EuTiCr3As5 (space group Pnma, orthorhombic) by r2SCAN meta-GGA -> unit cell volume 750.0 Å³, number of formula units Z 4
Ba2BiInSe5 (space group Cmc21, orthorhombic) by r2SCAN+rVV10 -> conventional cell volume (Z = 4) 1093 Å³
NaLiSbNbO6 (space group R3, rhombohedral) by GGA-PBE -> volume of the conventional unit cell (hexagonal axes) 344.7 Å³, number of formula units Z 3, volume per atom 11.49 Å³
KLiBi2O6 (space group R3, rhombohedral) by MACE-MPA-0 (machine-learned potential) -> conventional cell volume (hexagonal axes) 431.0 Å³, number of atoms in the cell 30
tetragonal Sr2ZnMoO6 by HSE06 hybrid DFT -> volume of the conventional unit cell (Z = 2) 247.7 Å³
CdZn15Ti16O48 (space group R3) by r2SCANh -> unit cell volume (hexagonal axes) 2460 Å³, number of formula units Z 3
LaAuGa2Al (space group Imm2, orthorhombic) by r2SCAN meta-GGA -> cell volume 205.3 Å³, number of atoms in the cell 10
orthorhombic HgO by r2SCAN+D3(BJ) -> unit cell volume (Z = 4) 129.8 Å³
SnGe (space group F-43m, cubic) by GGA-PBEsol -> volume of the conventional unit cell 228.8 Å³, number of atoms in the cell 8
AgHg2InSe4 (space group Ama2, orthorhombic) by GGA-PBEsol -> unit-cell volume 900.7 Å³, number of atoms in the cell 32
YMoAlC (space group Pnma, orthorhombic) by r2SCAN meta-GGA -> conventional cell volume (Z = 8) 517.1 Å³
Yb(H2SO4)2(HSO4)2 (space group P-1) by r2SCAN+rVV10 -> cell volume V (27 atoms) 317.8 Å³
BiSeI (space group Pnma, orthorhombic) by r2SCAN+rVV10 -> volume of the conventional unit cell (Z = 4) 408.5 Å³
Sc3Cd4 (space group R-3, rhombohedral) by r2SCAN meta-GGA -> cell volume V (hexagonal axes, 42 atoms) 909.3 Å³
TaV2Co3Sb3 (space group Imm2, orthorhombic) by GGA-PBE -> unit-cell volume 306.5 Å³, number of atoms in the cell 18
Ru4NiAl3Ge2 (space group C2/m) by r2SCAN meta-GGA -> unit-cell volume 260.7 Å³, number of formula units Z 2, volume per atom 13.03 Å³
scheelite ScVO4 by HSE06 hybrid DFT -> unit-cell volume (24 atoms) 249.1 Å³
SrPbHfTiO6 (space group I-4, tetragonal) by SevenNet-l3i5 (machine-learned potential) -> conventional cell volume (Z = 2) 263.8 Å³
W2MoSi6 (space group Fmmm) by SevenNet-0 (machine-learned potential) -> unit cell volume 492.5 Å³, number of atoms in the cell 36, volume per atom 13.68 Å³
Ag3InGa2Se6 (space group I-4, tetragonal) by HSE06+D3 -> cell volume V (48 atoms) 1197 Å³
ZrMoP (space group P-62m, hexagonal) by r2SCAN meta-GGA -> unit cell volume (Z = 3) 143.6 Å³, volume per atom 15.96 Å³
Tl2PdF3Br (space group Amm2, orthorhombic) by PET-OMAD-S (machine-learned potential) -> unit cell volume 307.0 Å³, number of atoms in the cell 14
Ba2Ag4InSn3 (space group P-4m2, tetragonal) by r2SCAN meta-GGA -> cell volume 267.7 Å³, number of atoms in the cell 10
Li2In3 (space group P4/mmm, tetragonal) by r2SCAN meta-GGA -> volume of the conventional unit cell 421.0 Å³, number of formula units Z 4, volume per atom 21.05 Å³